Simulation summary

Compound  Symmetry  Functional  Remark  Result
CoRu5Sn6  C2/m  HSE06  doubtful  unit-cell volume (Z = 2) 462.4 Å³
tetragonal intermetallic Mg5Pd4Ni  #123  r2SCAN  -  unit-cell volume 152.9 Å³; number of atoms in the cell 10
Pd2BiSb  P-6m2  LAK  -  unit-cell volume 94.21 Å³; number of formula units Z 1
α-Sn  Fd-3m  PBE  -  unit-cell volume (8 atoms) 294.7 Å³; volume per atom 36.84 Å³
tetragonal Sr2ZnN2 (strontium zinc nitride)  #139  r2SCAN  -  unit-cell volume 189.8 Å³; number of formula units Z 2
monoclinic KCaBrI2  #11  PET-MAD-S 1.6 (machine-learned potential)  -  unit-cell volume 411.1 Å³; number of atoms in the cell 10
orthorhombic PtNO2F6  #65  r2SCAN+rVV10  -  unit-cell volume (Z = 2) 247.4 Å³
Na3TlCl6  P-31c  r2SCAN+rVV10  -  unit-cell volume 507.4 Å³; number of atoms in the cell 20
trigonal WMoS3Se  #156  PBE+D3(BJ)  -  unit-cell volume 107.3 Å³; number of formula units Z 1
orthorhombic intermetallic FeCo5  #65  r2SCAN  -  unit-cell volume 131.9 Å³; number of formula units Z 2
trigonal germanium dichloride  #164  LDA  -  unit-cell volume (3 atoms) 70.16 Å³
hexagonal Ti6SnGePt  #174  HISS  -  unit-cell volume 152.2 Å³; number of formula units Z 1; volume per atom 16.91 Å³
monoclinic BaCaV2O7 (barium calcium vanadium oxide)  #5  PET-OMAD-S (machine-learned potential)  -  unit-cell volume 353.1 Å³; number of atoms in the cell 22
tetragonal Hf3Te2 (hafnium telluride)  #139  r2SCAN+rVV10  -  unit-cell volume (Z = 2) 247.6 Å³
tetragonal Ag3BiS4 (silver bismuth sulfide)  #121  rev-vdW-DF2  -  unit-cell volume 407.9 Å³; number of formula units Z 2
rhombohedral intermetallic GaSn2Bi  #160  r2SCAN+rVV10  -  unit-cell volume (hexagonal axes) 399.6 Å³; number of formula units Z 3; volume per atom 33.30 Å³
cubic intermetallic Hf3Ag  #223  r2SCAN  -  unit-cell volume 164.2 Å³; number of formula units Z 2
orthorhombic Ag2ZnSiS2Se2  #42  HSE06  -  unit-cell volume 725.4 Å³; number of formula units Z 4
marcasite-type RuSb2  Pnnm  PET-OMat-S+D3(BJ) (machine-learned potential)  -  unit-cell volume 126.3 Å³; number of atoms in the cell 6; volume per atom 21.06 Å³
tetragonal Cs2ZnCl2Br2  #139  r2SCAN0+SOC  -  unit-cell volume (Z = 2) 463.4 Å³; volume per atom 33.10 Å³
tetragonal MnZrSnO6 (manganese zirconium tin oxide)  #102  r2SCAN+U  -  unit-cell volume (Z = 2) 205.2 Å³; volume per atom 11.40 Å³
rhombohedral Sb  R-3m  SevenNet-0 (machine-learned potential)  -  unit-cell volume (hexagonal axes) 192.5 Å³; number of atoms in the cell 6
tetragonal intermetallic Cr2Ga  #139  PBEsol  -  unit-cell volume (Z = 2) 72.50 Å³
BiInF6  R-3  r2SCAN  -  unit-cell volume (hexagonal axes, 24 atoms) 406.5 Å³